First-principles data

ZnBeTe<sub>2</sub> [Pmn2<sub>1</sub>] by r2SCAN+rVV10 => Bader partial charge averaged over Zn sites 0.58 e, Bader partial charge averaged over Be sites 1.55 e, Bader partial charge averaged over Te sites -1.07 e
NaBNH<sub>5</sub> [Pbca] by r2SCAN+rVV10 => C<sub>11</sub> 32.7 GPa, C<sub>12</sub> 7.4 GPa, C<sub>13</sub> 10.9 GPa, C<sub>22</sub> 27.9 GPa, C<sub>23</sub> 9.7 GPa, C<sub>33</sub> 27.3 GPa
YB<sub>12</sub> [Fm-3m], 600 K by r2SCAN meta-GGA => median free path ℓ of the phonons that carry heat 13 nm, median v<sub>g</sub> (heat carriers) 6.1 km/s, κ-weighted median phonon relaxation time 1.9 ps
Co<sub>3</sub>Si [P6<sub>3</sub>/mmc], W incorporated on the Si sublattice, sublattice concentration 1/6 by DFT (PBEsol) => ΔE<sub>sub</sub> 1.34 eV